{"compound": "Eu₂InSbO₇", "space_group": "Imma, #74", "method": "r2SCAN", "conduction-band effective mass [m0]": 9.20}